{"formula": "HfTaC2", "sg": "R-3m", "xc": "DFT-PBEsol", "unit cell volume (hexagonal axes, 24 atoms) [Å³]": 277.0}
{"formula": "Hf2ZrSe4Te2", "sg": "P-3m1", "xc": "r2SCAN+D3(BJ)", "unit cell volume (9 atoms) [Å³]": 243.8}
{"formula": "NaBaFe4As4", "sg": "Cmmm", "xc": "DFT-r2SCAN", "unit cell volume [Å³]": 412.6, "number of formula units Z": 2, "volume per atom [Å³]": 20.63}
{"formula": "TlKF₂", "sg": "P2₁/m", "xc": "DFT-r2SCAN", "unit cell volume [Å³]": 161.8, "number of formula units Z": 2}
{"formula": "SrAl2O4", "sg": "Pnma", "xc": "DFT-HSE06", "unit cell volume (28 atoms) [Å³]": 282.8}
{"formula": "Zn₁₁AuSr", "sg": "C2/m", "xc": "DFT-r2SCAN", "unit cell volume [Å³]": 423.0, "number of atoms in the cell": 26}
{"formula": "SnP", "sg": "R-3m", "xc": "DFT (LDA)", "unit cell volume (hexagonal axes, Z = 6) [Å³]": 302.5}
{"formula": "PbHfSr₂O₆", "sg": "C2/m", "xc": "DFT-PBE", "unit cell volume (20 atoms) [Å³]": 291.5}
{"formula": "SrLi₂S₂", "sg": "P-3m1", "xc": "mBEEF", "unit cell volume (Z = 1) [Å³]": 101.4, "volume per atom [Å³]": 20.28}
{"formula": "IrMnZr", "sg": "Imma", "xc": "DFT-r2SCAN", "unit cell volume [Å³]": 195.7, "number of atoms in the cell": 12}
{"formula": "TiHf₃N", "sg": "Pm-3m", "xc": "r2SCAN+D3(BJ)", "unit cell volume (Z = 1) [Å³]": 86.43, "volume per atom [Å³]": 17.29}
{"formula": "InSr₂O₃F", "sg": "P4/nmm", "xc": "SevenNet-0 (machine-learned potential)", "unit cell volume [Å³]": 227.9, "number of formula units Z": 2}
{"formula": "C17H13N", "sg": "C2/c", "xc": "r2SCAN+rVV10", "unit cell volume [Å³]": 1173, "number of atoms in the cell": 124}
{"formula": "GaMnSi", "sg": "I4/mmm", "xc": "PET-OMat-S (machine-learned potential)", "unit cell volume [Å³]": 163.7, "number of atoms in the cell": 12}
{"formula": "chalcopyrite MgSiP₂", "xc": "DFT-PBEsol", "unit cell volume [Å³]": 331.2, "number of formula units Z": 4}
{"formula": "ZnMg₂HgTe₄", "sg": "Pmm2", "xc": "DFT-HSE06", "unit cell volume (8 atoms) [Å³]": 262.8}
{"formula": "TiGeSb", "sg": "P4/nmm", "xc": "DFT-r2SCAN", "unit cell volume [Å³]": 112.9, "number of atoms in the cell": 6}
{"formula": "ZnCd₃Se₂Te₂", "sg": "R3m", "xc": "DFT-PBEsol", "unit cell volume (hexagonal axes) [Å³]": 710.5, "number of formula units Z": 3, "volume per atom [Å³]": 29.60}
{"formula": "TaHPo₂", "sg": "R3m", "xc": "r2SCAN+rVV10", "unit cell volume (hexagonal axes) [Å³]": 264.7, "number of atoms in the cell": 12}
{"formula": "TaMnNiAl", "sg": "F-43m", "xc": "DFT-PBE", "unit cell volume [Å³]": 214.3, "number of formula units Z": 4, "volume per atom [Å³]": 13.39}
{"formula": "PuAcRb₂Te₄", "sg": "P2/m", "xc": "r2SCAN+rVV10", "unit cell volume (Z = 1) [Å³]": 326.7, "volume per atom [Å³]": 40.84}
{"formula": "Cd2Mg2S3Se", "sg": "Pmm2", "xc": "PET-OMat-S (machine-learned potential)", "unit cell volume [Å³]": 203.8, "number of atoms in the cell": 8, "volume per atom [Å³]": 25.48}
{"formula": "ZnHg₂Cd₂Te₅", "sg": "R3m", "xc": "DFT (LDA)", "unit cell volume (hexagonal axes) [Å³]": 972.9, "number of formula units Z": 3}
{"formula": "LiSb3O8", "sg": "P21/c", "xc": "DFT-HSE06", "unit cell volume (24 atoms) [Å³]": 270.5, "volume per atom [Å³]": 11.27}